Computed values

crystal; symmetry; method; n-type DOS effective mass [m0]; electron effective density of states (Nc) at room temperature [cm⁻³]; energy separation between the two lowest conduction bands [eV]; mh [m0]; hole DOS mass mdh [m0]; effective density of states in the valence band at room temperature [cm⁻³]
RbClF4; I4/mcm; r2SCAN; 1.8; 6.1e+19; 0.24; 26; 27; 3.5e+21